- RbAlSiO4 [P63, no. 173]: r2SCAN+SOC valence spin splitting 12 meV, conduction spin splitting 0.00 meV
- C6H4Br2 [P21/c, no. 14]: r2SCAN+SOC valence spin splitting 0.00 meV, valence spin splitting coefficient α 0.00 eV Å, conduction spin splitting 0.00 meV, conduction spin splitting coefficient α 0.00 eV Å
- Fr2GaAlSe4 [C2, no. 5]: r2SCAN+SOC valence spin splitting 0.00 meV, conduction spin splitting 0.00 meV
- BiZrO4 [P-1]: r2SCAN+SOC valence spin splitting 0.00 meV, valence spin splitting coefficient α 0.00 eV Å, conduction spin splitting 0.00 meV, conduction spin splitting coefficient α 0.00 eV Å